Calculated properties

Crystal & Symmetry & System & Functional & Remark & Result \\
\hline
orthorhombic Zr$_{2}$Ni$_{3}$ & No. 64 & - & HSE06 & - & bulk modulus K 159 GPa \\
monoclinic PSe & No. 14 & - & r2SCAN+rVV10 & - & E$_{f}$ -0.1 eV/atom \\
tetragonal AgAu$_{5}$TaNbS$_{8}$ & No. 115 & - & AM05 & - & ΔH$_{mix}$ relative to Ag$_{6}$TaNbS$_{8}$ (P$\bar{4}$m2) and Au$_{6}$TaNbS$_{8}$ (P$\bar{4}$m2) 1.204 meV/atom \\
rhombohedral Sr$_{3}$Pd$_{7}$Al$_{2}$ & No. 166 & - & r2SCAN & - & Bader volume averaged over Sr sites 18.5 Å^3; Bader volume averaged over Pd sites 23.4 Å^3; Bader volume averaged over Al sites 7.4 Å^3 \\
monoclinic ordered Rb$_{1.5}$K$_{0.5}$MgSn & No. 6 & - & r2SCAN & - & electron DOS effective mass 0.40 m₀; effective density of states at the conduction band edge at 300 K 6.4e+18 per cm³; energy difference between the first and second conduction bands 0.05 eV; hole effective mass m$_{h}$* 1.3 m₀; m*$_{DOS}$,h 1.7 m₀; effective density of states at the valence band edge at 300 K 5.5e+19 per cm³ \\
tetragonal SrAg$_{2}$Pb$_{2}$ & No. 129 & on the lattice of SrAg2Sn2 & r2SCAN+rVV10+SOC & doubtful & near-Fermi-level density of states (DOS, window half-width ≈ 0.2 eV) 0.464 states/eV per atom \\
Y4RhPt3 & Pmm2 & - & r2SCAN & - & real part of the relative permittivity at 633 nm 0.79; optical dielectric constant (imaginary part, 633 nm) 18 \\
hexagonal Ba$_{5}$Re$_{3}$O$_{15}$Br & No. 185 & - & r2SCAN shifted to the HSE06 gap & - & zero-frequency electronic refractive index 2.02; optical dielectric constant 4.08; n at 589 nm 2.08; birefringence Δn at long wavelengths 0.069; Δn(589 nm) 0.083; Abbe no. 24 \\
CoRh2Zn & P4/mmm & - & r2SCAN & - & nearest-neighbour Co–Rh distance 2.56 angstrom; nearest-neighbour Rh–Zn distance 2.60 angstrom \\
Ag2CdSiSe2S2 & C2 & S vacancy, in the growth that favours it most & r2SCAN with HSE06 band edges & - & formation energy with the Fermi level at midgap 1.63 eV \\
tetragonal In$_{3}$Ga$_{4}$ & No. 139 & - & r2SCAN & - & density of states at the Fermi energy 0.40 per eV per atom \\
rhombohedral Rb$_{4}$Ce$_{3}$ScSe$_{8}$ & No. 166 & - & r2SCAN+rVV10 & - & energy above the ground-state hull 21 meV/atom; cohesive energy of the solid 4.60 eV/atom; calculated density 4.74 g/cm3 \\
orthorhombic Y$_{3}$Ni$_{2}$Si$_{2}$ & No. 71 & - & r2SCAN+DMFT at 600 K with a fixed double counting, paramagnetic & - & gap in the paramagnetic DMFT spectral function 0.0 eV; correlation-induced mass enhancement calculated with DMFT 1.07; γ per formula unit (DMFT) 11.1 mJ/(mol K²); largest equal-time local moment along one axis in DMFT 0.97 μB; maximum single-axis long-lived local moment of the paramagnetic phase from DMFT 0.05 μB \\
Pt2RhAl & Cmmm & - & r2SCAN & - & electron occupation of the 5d subshell per platinum atom 8.9; occupied Pt 5d band centre relative to E$_{F}$ -4.02 eV; electron occupation of the 4d subshell per rhodium atom 8.3; occupied Rh 4d band centre relative to E$_{F}$ -2.72 eV; electron occupation of the 3p subshell per aluminum atom 2.2; occupied Al 3p band centre relative to E$_{F}$ -4.98 eV \\
amorphous La$_{0.47}$Al$_{0.28}$Hf$_{0.25}$O$_{x}$ & - & - & r2SCAN+rVV10 & a learned potential made the glass; this method failed its lab check; its conductivities tend to be low & harmonic (Allen-Feldman) thermal conductivity at 100 K 0.380 W m-1 K-1; harmonic (Allen-Feldman) thermal conductivity at 150 K 0.516 W m-1 K-1; harmonic (Allen-Feldman) thermal conductivity at 200 K 0.614 W m-1 K-1; harmonic (Allen-Feldman) thermal conductivity at 250 K 0.682 W m-1 K-1; harmonic (Allen-Feldman) thermal conductivity at 400 K 0.788 W m-1 K-1; harmonic (Allen-Feldman) thermal conductivity at 500 K 0.820 W m-1 K-1 \\
Al6Ge5 & R-3c & Ge vacancy, site 18e at 0.35 0 0.25, in the growth that favours it most & r2SCAN with HSE06 band edges & - & defect formation energy of the +2 charge state for E$_{F}$ at the valence band edge 2.26 eV; defect formation energy of the 0 charge state for E$_{F}$ at the valence band edge 2.10 eV; defect formation energy of the -1 charge state for E$_{F}$ at the valence band edge 2.47 eV; defect formation energy of the -2 charge state for E$_{F}$ at the valence band edge 2.96 eV; defect formation energy of the -3 charge state for E$_{F}$ at the valence band edge 3.61 eV; defect formation energy of the -4 charge state for E$_{F}$ at the valence band edge 4.38 eV \\
monoclinic Li$_{2}$Cu$_{2}$TeO$_{6}$ (10$\bar{1}$) & No. 12 & O termination above 2 O, from the bulk band edges & HSE06 & - & surface ionisation energy 7.2 eV \\
rhombohedral K$_{2}$Ti(OH)$_{6}$ & No. 148 & - & HSE06 & - & computed lowest direct bandgap 5.06 eV; computed E$_{g}$ (with SOC) 5.06 eV \\
rutile zinc difluoride & No. 136 & interstitial fluorine (F$_{i}$) & r2SCAN with HSE06 band edges & - & number of unpaired spins in charge state 0 1; number of unpaired spins in charge state -1 0.00 \\
rhombohedral Fe$_{2}$InTaO$_{6}$ & No. 146 & - & PBEsol & - & near-Fermi-level density of states (DOS, window half-width ≈ 0.2 eV) 1.124 states/eV per atom \\
monoclinic Ac$_{2}$NiMnO$_{6}$ & No. 12 & - & r2SCAN+U & - & atomic volume 12 A^3/atom \\
zinc rhodate spinel & - & substitutional chlorine impurity at the oxygen site (ClO), in the growth that favours it most & r2SCAN with HSE06 band edges & - & defect formation energy of the 0 charge state for E$_{F}$ at the valence band edge 2.96 eV; defect formation energy of the -1 charge state for E$_{F}$ at the valence band edge 5.46 eV; defect formation energy of the -2 charge state for E$_{F}$ at the valence band edge 8.95 eV \\
orthorhombic MoPt$_{5}$ & No. 65 & - & HSEsol & - & atomic volume 15 A^3/atom \\
Bi₂CeLi₃ & #164 & - & r2SCAN & - & nearest-neighbour Li–Bi distance 2.83 angstrom; smallest lithium–lithium separation d$_{min}$ 2.93 angstrom; nearest-neighbour Ce–Bi distance 3.33 angstrom \\